DFT results

According to PBE, Na₃CuI₄ (R3̄m) has a unit cell volume (hexagonal axes) of 755.0 Å³, a number of atoms in the cell of 24 and a volume per atom of 31.46 Å³.

At the HSE06 level, SrO2 (C2/c) shows a unit cell volume of 182.9 Å³, a number of atoms in the cell of 12 and a volume per atom of 15.24 Å³.

At the PBEsol level, ScPdH (P4/nmm) shows a unit cell volume (6 atoms) of 74.58 Å³.

At the r²SCAN level, MgCd3S2Se2 (R3m) shows a unit cell volume (hexagonal axes) of 504.0 Å³ and a number of formula units Z of 3.

At the PBEsol level, In4GaSbAs4 (Imm2) shows a unit cell volume (20 atoms) of 565.4 Å³.

At the PBEsol level, BaAg₂SnSe₄ (I222) shows a unit cell volume (Z = 2) of 438.7 Å³.

According to EAM (force field), Ti₂Ni (I4/mmm) has a unit cell volume of 92.16 Å³ and a number of atoms in the cell of 6.

According to r2SCAN+rVV10, GdNiSi3 (Cmmm) has a unit cell volume (20 atoms) of 326.6 Å³.

At the LDA level, ordered Mo₀.₅W₀.₅O₃ (P4mm) shows a unit cell volume (8 atoms) of 109.0 Å³.

According to PBEsol, RuPtCu2Al8 (C222) has a unit cell volume (Z = 2) of 362.8 Å³.

At the r²SCAN level, Zr₃As₂ (Pnma) shows a unit cell volume of 404.2 Å³ and a number of formula units Z of 4.

At the PET-OMAD-S (machine-learned potential) level, B2 AuMg (Pm3̄m) shows a unit cell volume (Z = 1) of 34.46 Å³.

At the LDA level, SrAu4P2 (R-3m) shows a unit cell volume (hexagonal axes) of 396.2 Å³ and a number of atoms in the cell of 21.

According to PBEsol, Mg4Au4GaSn3 (P-43m) has a unit cell volume (Z = 1) of 257.6 Å³.

According to HSE06+D3(BJ), InAlSe₂Te (Cm) has a unit cell volume of 246.0 Å³, a number of formula units Z of 2 and a volume per atom of 24.60 Å³.

At the LDA level, InBSb₂ (P3m1) shows a unit cell volume (Z = 1) of 99.32 Å³.

According to r²SCAN, Zn₂TiMoN₄ (R3m) has a unit cell volume (hexagonal axes) of 252.0 Å³ and a number of formula units Z of 3.

According to r²SCAN, Y₅FeSb₃ (P6₃/mcm) has a unit cell volume of 459.7 Å³ and a number of atoms in the cell of 18.

According to r²SCAN, ScZrCSe (P6₃mc) has a unit cell volume of 131.2 Å³ and a number of formula units Z of 2.

According to r2SCAN+rVV10, beta-strontium cyanamide (R3̄m) has a unit cell volume (hexagonal axes) of 203.6 Å³, a number of formula units Z of 3 and a volume per atom of 16.97 Å³.

According to r2SCAN+rVV10, Zn3SnO5 (Pmc21) has a unit cell volume (18 atoms) of 209.5 Å³.

At the r²SCAN level, Li₃Al₃SiO₈ (R3̄m) shows a unit cell volume (hexagonal axes) of 379.3 Å³ and a number of formula units Z of 3.

According to SevenNet-l3i5 (machine-learned potential), KGaSiO₄ (P6₃) has a unit cell volume of 216.0 Å³ and a number of atoms in the cell of 14.

At the PET-OMat-S (machine-learned potential) level, tungsten diboride (WB₂) (R3̄m) shows a unit cell volume (hexagonal axes, 9 atoms) of 86.08 Å³.